Crystal  Space group  Method  Remark  ΔEf [eV/atom]
BiIn2SbTe6  Cm  optB88-vdW  doubtful: it includes the strain energy of another functional's geometry  -0.21